Simulation summary

We ran MS-B86bl on CsVCl6 in C2/m (remark: doubtful: it relaxed to a cell whose proportions differ from the given one's by over 8%) and found that its energy relative to the R-3m structure is -0.68 meV/atom.
When BaMgO2 in P3_121 is calculated with derived from diffusion Monte Carlo on cohesion (with LDA's fixed nodes) and from the RPA on formation and cohesion (on r2SCAN's orbitals), the shortfall of the RPA's cohesive energy is 0.13 eV per atom.